Simulation summary

With r²SCAN+rVV10, we obtain for cubic NbN(100)/cubic LuMg(110) a work of separation of 2.67 J/m², a shortest distance across of 2.20 Å and a contact potential of -0.75 eV.